DFT results

r2SCAN0 run on NaBaP3O9·3H2O (P-1, triclinic) finished: total magnetic moment per formula unit = 0.00 μB
DFT (r2SCAN) run on TlCuHfS3 (P2_1/m, monoclinic) finished: total magnetic moment per formula unit = 0.00 μB
r2SCAN+rVV10 run on NaLi2Bi (Fm-3m, cubic) finished: total magnetic moment per formula unit = 0.00 μB
r2SCAN+rVV10 run on CaInP (P4/nmm, tetragonal) finished: total magnetic moment per formula unit = 0.00 μB
r2SCAN+rVV10 run on Tl2ThSnTe4 (Imma, orthorhombic) finished: total magnetic moment per formula unit = 0.00 μB
DFT (PBE) run on Ba2MgIrO6 (Fm-3m, cubic) (remark: other calculations of this phase find no net moment) finished: total magnetic moment per formula unit = 2.85 μB
DFT (r2SCAN) run on CaAc2RhO6 (P21/c) finished: total magnetic moment per formula unit = 1.0 μB
PBEsol+SOC run on Cd2CrAl3O8 (R-3m, rhombohedral) (remark: another spin order may be lower) finished: total magnetic moment per formula unit = 3.00 μB
r2SCAN+rVV10 run on MoIn15As16 (Fmm2, orthorhombic) (remark: the magnetic order is undecided) finished: total magnetic moment per formula unit = 2.91 μB
WC run on Li3NdBi2 (P-3m1) (remark: other calculations of this phase find no net moment) finished: total magnetic moment per formula unit = 3.17 μB
r2SCAN+U run on CaAgCoF6 (Cc, monoclinic) finished: total magnetic moment per formula unit = 0.00 μB
DFT (PBEsol) run on YMg5Rh (Cmcm, orthorhombic) finished: total magnetic moment per formula unit = 0.00 μB
DFT (r2SCAN) run on Zn2Si2As3P (C2, monoclinic) finished: total magnetic moment per formula unit = 0.00 μB
DFT (r2SCAN) run on Gd2RuO5 (C2/m) (remark: the magnetic order is undecided) finished: total magnetic moment per formula unit = 0.00 μB
r2SCAN+rVV10 run on TlCu2RuCl8 (P-1, triclinic) finished: total magnetic moment per formula unit = 0.00 μB
DFT (r2SCAN) run on KFeHfF7 (Cmcm) (remark: another spin order may be lower) finished: total magnetic moment per formula unit = 4.0 μB
r2SCAN+rVV10 run on BaLa7SbAs5S2 (Pmma, orthorhombic) finished: total magnetic moment per formula unit = 0.00 μB
revTPSS run on HfRh3 (Pm-3m, cubic) finished: total magnetic moment per formula unit = 0.00 μB
LDA (VWN) run on VPtS4 (P2/m, monoclinic) (remark: another spin order may be lower) finished: total magnetic moment per formula unit = 1.04 μB
DFT (r2SCAN) run on Cs3RhTl4 (Cccm, orthorhombic) finished: total magnetic moment per formula unit = 0.00 μB
DFT (r2SCAN) run on UFe2GeSi (I4mm) finished: total magnetic moment per formula unit = 2.33 μB
r2SCAN+rVV10 run on La2BiS5 (P2_1, monoclinic) finished: total magnetic moment per formula unit = 0.00 μB
r2SCAN+rVV10 run on Co3Al2B2 (Cmmm, orthorhombic) finished: total magnetic moment per formula unit = 2.22 μB
DFT (r2SCAN) run on LiTi2Cu4In (R-3m, rhombohedral) finished: total magnetic moment per formula unit = 0.00 μB